| Compound | Space group | System | Theory | Cubic forces at classical thermal displacements percent of harmonic |
|---|---|---|---|---|
| monoclinic Cu(HSeO3)2 | P2_1/c, No. 14 | at 300 K | r2SCAN+rVV10 | 17 |